Calculations on bismuth selenide (Bi2Se3) [C2/m] with r2SCAN+D3(BJ) yield a conventional cell volume of 290.3 Å³ and a number of atoms in the cell of 10. With optB88-vdW, we obtain for HfZrIrW3 [R3m] a conventional cell volume (hexagonal axes) of 323.5 Å³ and a number of formula units Z of 3. Calculations on HfAgZn6 [P4/mmm] with PBEsol yield a conventional cell volume of 120.8 Å³ and a number of atoms in the cell of 8. Calculations on praseodymium orthotantalate (PrTaO4) [P2_1/c] with r2SCAN+rVV10 yield a conventional cell volume (24 atoms) of 319.2 Å³. Calculations on HfPb3O8 [Immm] with r2SCAN yield a conventional cell volume (Z = 2) of 328.1 Å³. With r2SCAN, we obtain for Sc2CdO4 [R3m] a conventional cell volume (hexagonal axes) of 282.0 Å³ and a number of atoms in the cell of 21. With PBE, we obtain for Ti2V2AlN3 [P6_3mc] a conventional cell volume (Z = 2) of 174.1 Å³. Calculations on Na6Fe(SO4)(OH)6 [R3] with r2SCAN yield a conventional cell volume (hexagonal axes, Z = 3) of 1040 Å³. Calculations on ordered In0.5Ga0.5Sb0.5As0.5 [P4/nmm] with HSE06 yield a conventional cell volume of 186.0 Å³, a number of atoms in the cell of 8 and a volume per atom of 23.25 Å³. Calculations on Mo5Ni2 [C2/m] with CHGNet 0.3.0 (machine-learned potential) (remark: doubtful: it relaxed to a cell whose proportions differ from the given one's by over 8%) yield a conventional cell volume (Z = 2) of 203.1 Å³. With r2SCAN+U, we obtain for CrSnAsO6 [P4_2nm] a conventional cell volume of 186.1 Å³ and a number of atoms in the cell of 18. With r2SCAN, we obtain for Bi16AuSc15S48 [R3] a conventional cell volume (hexagonal axes) of 5758 Å³, a number of atoms in the cell of 240 and a volume per atom of 23.99 Å³. With vdW-DF-cx, we obtain for iridium oxide (IrO2) [P4_2/mnm] a conventional cell volume (6 atoms) of 63.48 Å³. Calculations on FePt2Ni [I4/mmm] with PET-OMat-S (machine-learned potential) yield a conventional cell volume (Z = 2) of 105.4 Å³ and a volume per atom of 13.18 Å³. Calculations on V2CuGa [P4/mmm] with HSE06 yield a conventional cell volume (Z = 1) of 51.80 Å³. With PBEsol, we obtain for MnFe7B4 [Cmm2] a conventional cell volume (Z = 2) of 206.3 Å³. With MACE-MPA-0 (machine-learned potential), we obtain for NbV3Au4Al4 [C2/m] (remark: not the ground state) a conventional cell volume (Z = 2) of 376.0 Å³. Calculations on Ba8Zn3HgO12 [P1] with PBEsol yield a conventional cell volume of 418.9 Å³ and a number of formula units Z of 1. Calculations on Y(OH)2F [Pmmn] with r2SCAN+rVV10 yield a conventional cell volume of 118.0 Å³ and a number of atoms in the cell of 12. With r2SCAN+D3(BJ), we obtain for ZrSnTe4 [P-3m1] a conventional cell volume (6 atoms) of 191.2 Å³ and a volume per atom of 31.87 Å³. With r2SCAN0, we obtain for Sc3Al5O12 [Ia-3d] a conventional cell volume (160 atoms) of 1563 Å³ and a volume per atom of 9.770 Å³. With PBEsol, we obtain for HfTa2VC2 [Pm] a conventional cell volume of 80.48 Å³ and a number of formula units Z of 1. Calculations on NaTl-type LiZn [Fd-3m] with r2SCAN yield a conventional cell volume of 228.3 Å³, a number of formula units Z of 8 and a volume per atom of 14.27 Å³. Calculations on CuIn [Pm-3m] with PBE+D3 yield a conventional cell volume (2 atoms) of 34.60 Å³.